We ran r²SCAN on ScMg2CSb (P4/mmm) (remark: metallic, and in good metals electrons carry most of the heat) and found that its bulk-to-shear modulus ratio is 1.21, its P-wave velocity V_P is 6.61 km s⁻¹, its speed of sound (transverse waves) is 4.15 km s⁻¹, its Debye-averaged speed of sound is 4.57 km s⁻¹, its characteristic Debye temperature Θ is 522 K and its minimal lattice thermal conductivity (k_min) is 1.2 W m⁻¹ K⁻¹.
We ran r²SCAN on Sr2Pd2Au (Immm) (remark: metallic, and in good metals electrons carry most of the heat) and found that its bulk-to-shear modulus ratio is 2.76, its P-wave velocity V_P is 3.49 km s⁻¹, its speed of sound (transverse waves) is 1.73 km s⁻¹, its Debye-averaged speed of sound is 1.94 km s⁻¹, its characteristic Debye temperature Θ is 200 K and its minimal lattice thermal conductivity (k_min) is 0.46 W m⁻¹ K⁻¹.